Calculations on N at the O position (NO) in Sr2Ge3O8 (C2/m, monoclinic) (4i site at (0.09, 0, 0.4)) with r2SCAN with HSE06 band edges yield an emission width at 300 K (electron capture at charge 0) of 0.69 eV.
Calculations on Sb at the Te position (SbTe) in InSiTe3 (P-31m, trigonal) with r2SCAN+rVV10 with HSE06 band edges yield an emission width at 300 K (electron capture at charge 0) of 0.21 eV.